Calculated properties

crystal	space group	functional	result
Th₂GeO₂	P-3m1, #164	r2SCAN meta-GGA	volume of the conventional unit cell 99.85 Å³; number of formula units Z 1
Mg₃AuGa₃Ge₂	P-62m, #189	r2SCAN meta-GGA	unit cell volume 164.1 Å³; number of formula units Z 1
CaPt5	P6/mmm	MACE-MPA-0 (machine-learned potential)	unit cell volume (Z = 1) 111.9 Å³
FePd4Ni4	I4/mmm	r2SCAN meta-GGA	unit cell volume 231.4 Å³; number of formula units Z 2; volume per atom 12.86 Å³
CaBeSi	P63/mmc	r2SCAN meta-GGA	unit cell volume 114.0 Å³; number of formula units Z 2
Ru₃PdAl₄	Im-3m, #229	r2SCAN meta-GGA	volume of the conventional unit cell (Z = 2) 214.0 Å³
KNaBa2(BO3)2	C2/m	r2SCAN meta-GGA	unit cell volume (24 atoms) 348.0 Å³
Ta₆Au₃N₂	C2/m, #12	r2SCAN meta-GGA	unit cell volume (44 atoms) 678.9 Å³
Mg5Fe(CO3)6	P-3	r2SCAN meta-GGA	unit cell volume 280.2 Å³; number of atoms in the cell 30
YGa3	Pm-3m	r2SCAN meta-GGA	unit cell volume 76.60 Å³; number of formula units Z 1; volume per atom 19.15 Å³
CsFe₂Pb₉	P6/mmm, #191	DFT (PBE)	conventional cell volume (Z = 1) 376.4 Å³
GdAg₂	I4/mmm, #139	vdW-DF-cx	unit-cell volume 127.0 Å³; number of formula units Z 2; volume per atom 21.17 Å³
Y₂Co₃Si₈	I4mm, #107	r2SCAN meta-GGA	unit cell volume (26 atoms) 383.5 Å³; volume per atom 14.75 Å³
Sb2Te3	R-3m	PET-OMAD-S+D3(BJ) (machine-learned potential)	unit cell volume (hexagonal axes) 444.2 Å³; number of atoms in the cell 15
AuAg₄Al	Cmmm, #65	MACE-MPA-0 (machine-learned potential)	conventional cell volume 209.2 Å³; number of formula units Z 2
silver aluminum selenide	P2₁3, #198	r2SCAN+rVV10	cell volume V (64 atoms) 1562 Å³